| Compound | Space group | System | Theory | Result |
|---|---|---|---|---|
| Ca8NiPd2 | Cm | - | r2SCAN | average Ca Bader charge 1.06 e; average Ni Bader charge -2.73 e; average Pd Bader charge -2.87 e |
| Rb2AgBrF8 | Immm | - | r2SCAN | principal EFG component V_zz at the Rb site -2.07 ×10²¹ V/m²; EFG asymmetry parameter η at the Rb site 0.60; absolute value of the nuclear quadrupole coupling constant of rubidium 6.68 MHz; highest ν_NQR(Rb) 3.53 MHz; principal EFG component V_zz at the Ag site -18.9 ×10²¹ V/m²; EFG asymmetry parameter η at the Ag site 0.19 |
| CuMgRhF6 | P42nm | - | r2SCAN | electron effective mass m* 3.80 m_0 |
| In2Al2P3As | P-4m2 | +3% uniaxial strain along [110], other dimensions held | PBEsol | strain energy 6.947 meV per atom; uniaxial stress (tension positive) 3.144 GPa |
| VRu2Cd | Fm-3m | at 10 gigapascals | PBEsol | mean atomic volume 13.9 A^3/atom |
| Ni4RhPt4 | I4/mmm | - | r2SCAN | formation energy -0.07 eV/atom |
| Zr2WSi2 | P4/mbm | (201) slab, outermost layer Si, subsurface Zr | r2SCAN | surface energy γ 2.24 J/m^2 |
| MnAu5Bi | P4/mmm | - | r2SCAN | average Mn Bader charge 1.10 e; average Au Bader charge -0.34 e; average Bi Bader charge 0.62 e |
| Cu2HgI3Cl | Cm | - | r²SCAN+rVV10 | absolute value of the nuclear quadrupole coupling constant of chlorine 17.0 MHz; highest ν_NQR(Cl) 8.51 MHz |
| Dy2CuB8O16 | P21/c | at 300 K | r2SCAN | median mean free path of heat carriers 23 nm; median group velocity of heat-carrying phonons 2.8 km s⁻¹; median relaxation time of heat-carrying phonons 6.6 ps |
| Si (110) deposited on YAlO3 (001) | - | - | r²SCAN+rVV10 with HSE06 band edges | valence band discontinuity ΔE_v (positive if higher in Si) 4.53 eV; conduction band discontinuity ΔE_c (positive if higher in Si) -1.71 eV |
| Ca3AlP3 | Cmce | - | r²SCAN shifted to the HSE06 gap | calculated blueshift of the absorption onset from the bandgap 0.38 eV; energy at which direct absorption first reaches 10 per micrometre 2.69 eV; α_dir(589 nm) 0.30 per μm; ideal solar cell efficiency η (thickness L = 0.5 μm, direct absorption) 15.7 % |